First-principles data

We ran revPBE+D3 on Mn7O12Si in I41/acd (remark: D3 may have made this false) and found that its volume of the conventional unit cell (Z = 8) is 1710 Å³.
We ran GGA-PBEsol on In6Sb2Se3S in Amm2 and found that its volume of the conventional unit cell is 602.2 Å³ and its number of formula units Z is 2.
We ran GGA-PBEsol on Co2Fe3Mn3 in P-4m2 (remark: doubtful) and found that its volume of the conventional unit cell (8 atoms) is 87.83 Å³.
When MgZn2O3 in Cm is calculated with MACE-MPA-0+D3(BJ) (machine-learned potential), the volume of the conventional unit cell is 289.0 Å³ and the number of formula units Z is 4.
We ran r²SCAN on Nd2PdPb in P21/m and found that its volume of the conventional unit cell is 680.2 Å³, its number of formula units Z is 6 and its volume per atom is 28.34 Å³.
We ran r²SCAN on CsH in Ibam and found that its volume of the conventional unit cell is 1311 Å³ and its number of atoms in the cell is 32.
When Ba2Ge4RhZn3 in P-4m2 is calculated with r²SCAN, the volume of the conventional unit cell (Z = 1) is 212.9 Å³ and the volume per atom is 21.29 Å³.
When RuCoSi4 in P4/mmm is calculated with GGA-PBEsol, the volume of the conventional unit cell (Z = 1) is 81.34 Å³.
When Na3NpPu2Te6 in C2/m is calculated with r2SCAN+rVV10, the volume of the conventional unit cell is 780.2 Å³ and the number of atoms in the cell is 24.
We ran GGA-PBEsol on In4Sb2SeSn in Ama2 and found that its volume of the conventional unit cell is 1078 Å³ and its number of atoms in the cell is 32.
We ran r2SCAN+U+rVV10 on CoMoO6Te in P21212 and found that its volume of the conventional unit cell is 231.1 Å³ and its number of atoms in the cell is 18.
We ran GGA-PBE on CHfNZr in R3m and found that its volume of the conventional unit cell (hexagonal axes, 12 atoms) is 148.8 Å³ and its volume per atom is 12.40 Å³.
We ran MACE-MPA-0 (machine-learned potential) on Al2Ga6PAs7 in Cm and found that its volume of the conventional unit cell (32 atoms) is 743.1 Å³.
When MoSi6W2 in C222 is calculated with r²SCAN, the volume of the conventional unit cell (Z = 2) is 240.2 Å³ and the volume per atom is 13.34 Å³.
When N6Nb5 in P63/mcm is calculated with LDA, the volume of the conventional unit cell (Z = 2) is 236.1 Å³.
When AgIrNd2 in P21/m is calculated with r²SCAN, the volume of the conventional unit cell (8 atoms) is 198.4 Å³ and the volume per atom is 24.80 Å³.